Calculated properties

DFT (r2SCAN) predicts that AlAs has a unit cell volume of 183.0 Å³, a number of atoms in the cell of 8 and a volume per atom of 22.87 Å³.

DFT-PBEsol predicts that Zn₃SnS₄ [Pm-3m] has a unit cell volume of 141.6 Å³ and a number of atoms in the cell of 8.

SevenNet-0 (machine-learned potential) predicts that double perovskite Ca₃WO₆ has a unit cell volume of 267.0 Å³ and a number of formula units Z of 2.

DFT (r2SCAN) gives MnCu₄Au [Pmmm] a unit cell volume of 78.66 Å³ and a number of atoms in the cell of 6.

DFT-PBEsol gives In2S2Te [I41md] a unit cell volume (Z = 4) of 615.8 Å³ and a volume per atom of 30.79 Å³.

DFT (r2SCAN) predicts that Li₂AgAuTiS₄ [I222] has a unit cell volume of 374.7 Å³ and a number of formula units Z of 2.

r2SCAN+D4 gives nitronium nitrate (N₂O₅) a unit cell volume of 158.7 Å³ and a number of atoms in the cell of 14.

DFT-PBE predicts that Co₄HfZrSi₃Ge [Amm2] has a unit cell volume (20 atoms) of 275.0 Å³.

SevenNet-0 (machine-learned potential) gives WZr₂TiN₂ [Amm2] a unit cell volume (Z = 2) of 173.9 Å³.

DFT-PBEsol gives TiGa₃O₆ [R3] a unit cell volume (hexagonal axes, 30 atoms) of 300.6 Å³.

DFT (r2SCAN) predicts that NaCu₄S₄ [P-3m1] has a unit cell volume of 306.5 Å³ and a number of atoms in the cell of 18.

DFT (r2SCAN) gives Cd2HgSe3 [P3m1] a unit cell volume (6 atoms) of 175.2 Å³.

DFT-PBEsol gives WPt₂Pd₂ [C2/m] a unit cell volume (10 atoms) of 147.5 Å³.

DFT (r2SCAN) predicts that Ba₄Ti₃GeO₁₂ [R3m] has a unit cell volume (hexagonal axes) of 759.6 Å³, a number of formula units Z of 3 and a volume per atom of 12.66 Å³.

DFT-PBEsol predicts that Pt₄Mg₃Al [I4/mmm] has a unit cell volume of 240.1 Å³ and a number of atoms in the cell of 16.

DFT (r2SCAN) predicts that Cd₃Hg₂Te₅ [R3m] has a unit cell volume (hexagonal axes) of 1060 Å³ and a number of formula units Z of 3.